Calculated properties

With PET-OMat-S (machine-learned potential), we obtain for SrPt<sub>4</sub>Sb<sub>6</sub> [C2/c] a unit cell volume (44 atoms) of 1110 Å³ and a volume per atom of 25.23 Å³. Calculations on In<sub>5</sub>As<sub>2</sub>Sb<sub>3</sub> [R3m] with PET-OMAD-S (machine-learned potential) yield a volume of the unit cell (hexagonal axes) of 960.9 Å³, a number of atoms in the cell of 30 and a volume per atom of 32.03 Å³.